DFT results

Task: estimate the DFT-r2SCAN result for InAu2 (I4/mmm).
Answer: density of states within about 0.4 eV of the Fermi level 0.307 states/eV per atom

Task: estimate the rVV10 result for an arsenic-for-sulfur substitution (AsS) (site 3 of 6) in Ge3Bi2S6 (Cm) (1 of 18 replaced).
Answer: density of states within about 0.4 eV of the Fermi level 0.167 states/eV per atom

Task: estimate the mBEEF result for PbZr2KO6 (C2/c).
Answer: density of states within about 0.4 eV of the Fermi level 0.217 states/eV per atom

Q: What does HSEsol give for Co2WTi3 (P4/mmm)?
A: The density of states within about 0.4 eV of the Fermi level is 0.616 states/eV per atom.

Task: estimate the DFT-r2SCAN result for Pd6ZnIn5 (C2/m).
Answer: density of states within about 0.4 eV of the Fermi level 0.321 states/eV per atom

Task: estimate the r2SCAN+rVV10 result for Ta4Te7S (Pm) (+4.5% biaxial strain in the (001) plane, other dimensions held).
Answer: density of states within about 0.4 eV of the Fermi level 0.545 states/eV per atom

Task: estimate the DFT-HSE06 result for Cd substituting for Au (next to 7 Al) in CoAu3Al6 (P3m1) (1 in 12).
Answer: density of states within about 0.4 eV of the Fermi level 0.184 states/eV per atom

Task: estimate the DFT-PBEsol result for a neutral cadmium-on-magnesium antisite (CdMg) in Cd2Mg2S3Se (Cmmm) (supercell of 32 atoms).
Answer: density of states within about 0.4 eV of the Fermi level 0.124 states/eV per atom